With SevenNet-l3i5 (machine-learned potential), we obtain for RbPtF₆ [R-3m, rhombohedral] a cell volume V (hexagonal axes, Z = 3) of 409.0 Å³.
Calculations on MgSc₂Al [Fm-3m, cubic] with CHGNet 0.3.0 (machine-learned potential) yield a conventional cell volume of 337.3 Å³, a number of formula units Z of 4 and a volume per atom of 21.08 Å³.
With PET-OMat-S (machine-learned potential), we obtain for GaSbSeTe₂ [Imm2, orthorhombic] a cell volume (20 atoms) of 562.0 Å³.
Calculations on HfZn₃ [I4/mmm, tetragonal] with r2SCAN yield a cell volume (16 atoms) of 254.4 Å³.
Calculations on CrMoO₃ [R-3c, rhombohedral] with r2SCAN yield a unit-cell volume (hexagonal axes, 30 atoms) of 341.2 Å³ and a volume per atom of 11.37 Å³.
Calculations on EuYRu₄Al₆ [P6/mmm, hexagonal] with PET-OMat-S (machine-learned potential) yield a cell volume V of 211.3 Å³, a number of formula units Z of 1 and a volume per atom of 17.61 Å³.
Calculations on NiTlFeO4 [Pnma] with PBE+U yield a volume of the unit cell of 329.3 Å³ and a number of atoms in the cell of 28.
With PBEsol, we obtain for In₂FeF₄ [I4/mmm, tetragonal] a unit cell volume (14 atoms) of 227.7 Å³.
Calculations on AgCdVO₄ [Cmcm, orthorhombic] with r2SCAN yield a volume of the unit cell of 377.7 Å³, a number of atoms in the cell of 28 and a volume per atom of 13.49 Å³.
With r2SCAN-L, we obtain for wurtzite zinc(II) selenide a volume of the conventional unit cell of 91.61 Å³ and a number of formula units Z of 2.
With HSE06, we obtain for BaS3O9 [C2] a unit cell volume of 516.6 Å³ and a number of formula units Z of 2.
With rMS-RPBEl, we obtain for ordered Si₀.₅Ge₀.₂₅Sn₀.₂₅ [Cm, monoclinic] a cell volume V (8 atoms) of 154.5 Å³.
With r2SCAN, we obtain for Ti2CoNiSi2 [Pmc21] a volume of the conventional unit cell (12 atoms) of 154.4 Å³.
Calculations on Ti₃NiCu₂ [P4/mmm, tetragonal] with r2SCAN yield a volume of the conventional unit cell (Z = 1) of 84.54 Å³.
Calculations on yttrium orthoaluminate [R-3c, rhombohedral] with optB88-vdW yield a volume of the conventional unit cell (hexagonal axes) of 311.8 Å³ and a number of formula units Z of 6.
With PBEsol, we obtain for SrCuBi [P6₃/mmc, hexagonal] a volume of the conventional unit cell of 160.3 Å³, a number of atoms in the cell of 6 and a volume per atom of 26.71 Å³.
With TM, we obtain for MgGa₃O [Pm-3m, cubic] a unit cell volume of 86.54 Å³ and a number of atoms in the cell of 5.
With PBEsol, we obtain for BaMg₂CuIn [I4mm, tetragonal] a unit cell volume of 260.4 Å³ and a number of formula units Z of 2.
Calculations on ordered NiGe₀.₅Si₀.₅ [Pmn2₁, orthorhombic] with PBE yield a unit cell volume of 103.8 Å³ and a number of atoms in the cell of 8.
Calculations on Hg₂SeTe [I-42d, tetragonal] with PBEsol yield a unit cell volume of 506.4 Å³, a number of formula units Z of 4 and a volume per atom of 31.65 Å³.
Calculations on TiNi₂Pd [P4/mmm, tetragonal] with PBEsol yield a cell volume (4 atoms) of 49.46 Å³ and a volume per atom of 12.36 Å³.
With r2SCAN, we obtain for Y₂Zr₅Ir₃ [Cmc2₁, orthorhombic] a volume of the conventional unit cell (Z = 4) of 876.0 Å³ and a volume per atom of 21.90 Å³.
Calculations on Cs₂AgSnBr₅Cl [I4mm, tetragonal] with r2SCAN yield a unit cell volume of 675.8 Å³, a number of formula units Z of 2 and a volume per atom of 33.79 Å³.
Calculations on Ca4ZnPb2 [R-3m] with N12 yield a cell volume V (hexagonal axes, Z = 3) of 648.1 Å³.